First-principles data

Crystal	Symmetry	Functional	Result
LaScPd2Ga2	P-3m1	MACE-MPA-0 (machine-learned potential)	conventional cell volume (6 atoms) 122.5 Å³
CdMgS2	P4/mmm	SevenNet-l3i5 (machine-learned potential)	conventional cell volume 78.53 Å³; number of formula units Z 1; volume per atom 19.63 Å³
Cs2EuO2	P-1	r2SCAN	cell volume V (Z = 4) 707.4 Å³
Sc2GeTe	R3m	HISS	volume of the conventional unit cell (hexagonal axes, Z = 3) 282.7 Å³
Mn2PtNi5	Cmmm	PET-OMat-S (machine-learned potential)	conventional cell volume (16 atoms) 191.1 Å³
CaGa2Se4	I422	LDA	cell volume 327.3 Å³; number of formula units Z 2
RaPH	R3m	r2SCAN+rVV10	volume of the unit cell (hexagonal axes) 240.3 Å³; number of formula units Z 3; volume per atom 26.70 Å³
Pd5CaSe	P4/mmm	r2SCAN+rVV10	cell volume (Z = 1) 117.9 Å³